Calculated properties

## Bi₄Sc₅Se in No. 139
r2SCAN results
median phonon energy weighted by contribution to the resistivity at 77 K: 8.4 meV

## Br₅CsMgMn in No. 15
r²SCAN+U+rVV10 results
average Bader volume of Cs: 37.8 Å3
average Bader volume of Mg: 6.1 Å3
average Bader volume of Mn: 15.2 Å3
average Bader volume of Br: 40.6 Å3